We ran PW91 on rock-salt CaSe (Fm$\bar{3}$m) and found that its unit cell volume (Z = 4) is 211.4 Å³.
When Ca2Al3 (Fdd2) is calculated with r2SCAN, the cell volume is 978.8 Å³ and the number of atoms in the cell is 40.
We ran PBEsol on Mg$_{3}$Pd$_{6}$Ga$_{2}$Sb (I4/mmm) and found that its unit cell volume (48 atoms) is 766.1 Å³.
When SrMgZnAl$_{2}$ (Imm2) is calculated with SevenNet-l3i5 (machine-learned potential), the volume of the conventional unit cell is 229.4 Å³, the number of formula units Z is 2 and the volume per atom is 22.94 Å³.
When TiMoGe2Si2 (C2) is calculated with MACE-MPA-0 (machine-learned potential), the cell volume V is 176.5 Å³ and the number of atoms in the cell is 12.
We ran PET-OMAD-S (machine-learned potential) on Zr2ZnAl3 (P63/mmc) and found that its unit-cell volume (12 atoms) is 204.3 Å³ and its volume per atom is 17.03 Å³.
When rhombohedral NaSc2AsS2 (R-3m, rhombohedral) is calculated with r2SCAN, the conventional cell volume (hexagonal axes) is 370.6 Å³ and the number of atoms in the cell is 18.
We ran PBEsol on Co$_{3}$Ga$_{2}$Al (P4/mmm) and found that its volume of the conventional unit cell (6 atoms) is 68.28 Å³.
When lacunar spinel GaNb$_{4}$S$_{8}$ is calculated with rVV10, the cell volume is 1034 Å³ and the number of formula units Z is 4.
We ran r2SCAN+U on KAgNi$_{2}$F$_{6}$ (P4/mmm) and found that its conventional cell volume is 125.8 Å³, its number of atoms in the cell is 10 and its volume per atom is 12.58 Å³.
When AgCoF4 (Cmmm) is calculated with HSE06 (remark: not the ground state), the volume of the unit cell is 173.1 Å³ and the number of atoms in the cell is 12.
When Ti$_{3}$O (P6/mmm) is calculated with r2SCAN, the volume of the unit cell (Z = 3) is 162.5 Å³ and the volume per atom is 13.54 Å³.